We ran r2SCAN with HSE06 band edges on Mg on Li's site in Li5TlO4 [P42/nmc] (site 8f at 0.12 0.88 0.25, in the growth that favours it most) (remark: further charges may be stable) and found that its defect formation energy of the +1 charge state for E_F at the valence band edge is -1.67 eV.
We ran r2SCAN with HSE06 band edges on a F atom occupying an O lattice site in OPYZn [R-3m] (in the growth that favours it most) and found that its defect formation energy of the +1 charge state for E_F at the valence band edge is -0.34 eV.
When a Mg atom occupying a Na lattice site in KNaTe [Pnma] (in the growth that favours it most) is calculated with r2SCAN+rVV10 with HSE06 band edges (remark: further charges may be stable), the defect formation energy of the +1 charge state for E_F at the valence band edge is -1.67 eV and the defect formation energy of the -1 charge state for E_F at the valence band edge is 4.57 eV.
We ran r2SCAN+rVV10 with HSE06 band edges on the Hg vacancy in Cd₃HgTe₄ [I-42m] (in the growth that favours it most) and found that its defect formation energy of the +2 charge state for E_F at the valence band edge is 1.76 eV, its defect formation energy of the -1 charge state for E_F at the valence band edge is 1.90 eV and its defect formation energy of the -2 charge state for E_F at the valence band edge is 2.34 eV.
When a Cl atom occupying an O lattice site in GeLi₂O₃ [Cmc2₁] (site 8b at 0.15 0.18 0.4, in the growth that favours it most) is calculated with r2SCAN with HSE06 band edges, the defect formation energy of the +1 charge state for E_F at the valence band edge is -1.69 eV, the defect formation energy of the 0 charge state for E_F at the valence band edge is 3.00 eV and the defect formation energy of the -1 charge state for E_F at the valence band edge is 6.72 eV.
We ran r2SCAN with HSE06 band edges on an interstitial H atom in Mo₄O₁₆Rb₄Th [C2/c] (in the growth that favours it most) and found that its defect formation energy of the +1 charge state for E_F at the valence band edge is -2.38 eV and its defect formation energy of the 0 charge state for E_F at the valence band edge is 0.95 eV.
When a Mg atom occupying a Li lattice site in Li₃S₄TiTl [P-43m] (in the growth that favours it most) is calculated with r2SCAN+rVV10 with HSE06 band edges, the defect formation energy of the +1 charge state for E_F at the valence band edge is -1.40 eV, the defect formation energy of the 0 charge state for E_F at the valence band edge is 1.38 eV and the defect formation energy of the -1 charge state for E_F at the valence band edge is 5.62 eV.
When the Ge self-interstitial in orthorhombic CaGeO₃ perovskite (in the growth that favours it most) is calculated with r2SCAN with HSE06 band edges (remark: further charges may be stable), the defect formation energy of the 0 charge state for E_F at the valence band edge is 8.32 eV.